r2SCAN meta-GGA gives MgCoRhGa intermetallic (space group #216) a colour CIELAB (L*) of 83, a colour CIELAB (a*) of -1, a colour CIELAB (b*) of 8 and a colour CIELAB (C*) of 8.
r2SCAN meta-GGA gives Sr2Cu3AuSn4 intermetallic (space group #115) a colour CIELAB (L*) of 74, a colour CIELAB (a*) of 12, a colour CIELAB (b*) of 4 and a colour CIELAB (C*) of 12.
r2SCAN meta-GGA gives Cu2ZnSi (copper zinc silicide) (space group #166) a colour CIELAB (L*) of 88, a colour CIELAB (a*) of 0.00, a colour CIELAB (b*) of 1 and a colour CIELAB (C*) of 1.
r2SCAN meta-GGA predicts that Ag2AuMg2Sc2Zn (space group #115) has a colour CIELAB (L*) of 75, a colour CIELAB (a*) of 5, a colour CIELAB (b*) of 9 and a colour CIELAB (C*) of 11.
r2SCAN meta-GGA predicts that ScHfRhPd intermetallic (space group #216) has a colour CIELAB (L*) of 70, a colour CIELAB (a*) of 11, a colour CIELAB (b*) of 20 and a colour CIELAB (C*) of 22.
r2SCAN meta-GGA predicts that Zr4NiZn intermetallic (space group #97) has a colour CIELAB (L*) of 80, a colour CIELAB (a*) of 3, a colour CIELAB (b*) of 1 and a colour CIELAB (C*) of 4.
r2SCAN meta-GGA gives Nb2RhGa3 intermetallic (space group #194) a colour CIELAB (L*) of 77, a colour CIELAB (a*) of 0.00, a colour CIELAB (b*) of -1 and a colour CIELAB (C*) of 1.
r2SCAN meta-GGA predicts that HfZrIn intermetallic (space group #107) has a colour CIELAB (L*) of 78, a colour CIELAB (a*) of 1, a colour CIELAB (b*) of -2 and a colour CIELAB (C*) of 2.
r2SCAN meta-GGA gives Nb5Ir7 intermetallic (space group #25) a colour CIELAB (L*) of 81, a colour CIELAB (a*) of 1, a colour CIELAB (b*) of 1 and a colour CIELAB (C*) of 1.
r2SCAN meta-GGA gives Pt2CuZn3 intermetallic (space group #164) a colour CIELAB (L*) of 85, a colour CIELAB (a*) of 4, a colour CIELAB (b*) of 17 and a colour CIELAB (C*) of 18.
r2SCAN meta-GGA gives LaIr3Ga4 intermetallic (space group #123) a colour CIELAB (L*) of 79, a colour CIELAB (a*) of -2, a colour CIELAB (b*) of 2 and a colour CIELAB (C*) of 3.
r2SCAN meta-GGA gives Sc4RhGa3 intermetallic (space group #123) a colour CIELAB (L*) of 79, a colour CIELAB (a*) of 0.00, a colour CIELAB (b*) of 2 and a colour CIELAB (C*) of 2.
r2SCAN meta-GGA predicts that MgCu4Zn8 intermetallic (space group #139) has a colour CIELAB (L*) of 91, a colour CIELAB (a*) of -1, a colour CIELAB (b*) of 4 and a colour CIELAB (C*) of 4.
r2SCAN meta-GGA predicts that YMnCoC2 (yttrium manganese cobalt carbide) (space group #119) has a colour CIELAB (L*) of 76, a colour CIELAB (a*) of -2, a colour CIELAB (b*) of 8 and a colour CIELAB (C*) of 9.
r2SCAN meta-GGA gives V2RhPd2 intermetallic (space group #139) a colour CIELAB (L*) of 84, a colour CIELAB (a*) of 2, a colour CIELAB (b*) of 0.00 and a colour CIELAB (C*) of 2.
r2SCAN meta-GGA predicts that Ni3BAs (space group C2/m) has a colour CIELAB (L*) of 79, a colour CIELAB (a*) of 0.00, a colour CIELAB (b*) of 5 and a colour CIELAB (C*) of 6.
r2SCAN meta-GGA predicts that MgHf2Ti (space group P4/mmm) has a colour CIELAB (L*) of 82, a colour CIELAB (a*) of 0.00, a colour CIELAB (b*) of 2 and a colour CIELAB (C*) of 2.
r2SCAN meta-GGA predicts that Ta2MnFe3 (space group R-3m) has a colour CIELAB (L*) of 82, a colour CIELAB (a*) of -1, a colour CIELAB (b*) of 4 and a colour CIELAB (C*) of 4.
r2SCAN meta-GGA gives Mg4TiTa3N8 (magnesium titanium tantalum nitride) (space group #166) a colour CIELAB (L*) of 43, a colour CIELAB (a*) of 3, a colour CIELAB (b*) of -26 and a colour CIELAB (C*) of 26.
r2SCAN meta-GGA predicts that Au3Sb2 (gold antimonide) (space group #166) has a colour CIELAB (L*) of 93, a colour CIELAB (a*) of -1, a colour CIELAB (b*) of 1 and a colour CIELAB (C*) of 2.
r²SCAN+rVV10 predicts that Sr3ZnGa intermetallic (space group #63) has a colour CIELAB (L*) of 82, a colour CIELAB (a*) of 5, a colour CIELAB (b*) of 3 and a colour CIELAB (C*) of 6.
r2SCAN meta-GGA predicts that TiNbCuAu intermetallic (space group #99) has a colour CIELAB (L*) of 82, a colour CIELAB (a*) of -4, a colour CIELAB (b*) of 6 and a colour CIELAB (C*) of 7.
r2SCAN meta-GGA predicts that ScGa3 (space group R-3m) has a colour CIELAB (L*) of 86, a colour CIELAB (a*) of -1, a colour CIELAB (b*) of 1 and a colour CIELAB (C*) of 1.
r2SCAN meta-GGA predicts that Ca4AgAl intermetallic (space group #123) has a colour CIELAB (L*) of 86, a colour CIELAB (a*) of -5, a colour CIELAB (b*) of 20 and a colour CIELAB (C*) of 21.
r2SCAN meta-GGA predicts that SrPd4As2 (strontium palladium arsenide) (space group #65) has a colour CIELAB (L*) of 73, a colour CIELAB (a*) of 5, a colour CIELAB (b*) of 0.00 and a colour CIELAB (C*) of 5.
r2SCAN meta-GGA predicts that LaNi4Al intermetallic (space group #65) has a colour CIELAB (L*) of 82, a colour CIELAB (a*) of 0.00, a colour CIELAB (b*) of 5 and a colour CIELAB (C*) of 5.
r2SCAN meta-GGA gives Zr3AgZn2 intermetallic (space group #123) a colour CIELAB (L*) of 79, a colour CIELAB (a*) of 1, a colour CIELAB (b*) of 5 and a colour CIELAB (C*) of 5.
r2SCAN meta-GGA predicts that HfTi4Cu intermetallic (space group #123) has a colour CIELAB (L*) of 81, a colour CIELAB (a*) of -1, a colour CIELAB (b*) of 10 and a colour CIELAB (C*) of 10.
r2SCAN meta-GGA predicts that Sc6Ni7Zn16 (space group Fm-3m) has a colour CIELAB (L*) of 79, a colour CIELAB (a*) of -1, a colour CIELAB (b*) of 1 and a colour CIELAB (C*) of 2.
r²SCAN+rVV10 predicts that Ba3In2Sb4 (barium indium antimonide) (space group #12) has a colour CIELAB (L*) of 73, a colour CIELAB (a*) of 0.00, a colour CIELAB (b*) of 1 and a colour CIELAB (C*) of 1.
r2SCAN meta-GGA gives ErZnIn intermetallic (space group #194) a colour CIELAB (L*) of 72, a colour CIELAB (a*) of 7, a colour CIELAB (b*) of -2 and a colour CIELAB (C*) of 7.
r2SCAN meta-GGA gives ZrCuZn (space group P63/mmc) a colour CIELAB (L*) of 85, a colour CIELAB (a*) of -1, a colour CIELAB (b*) of 9 and a colour CIELAB (C*) of 9.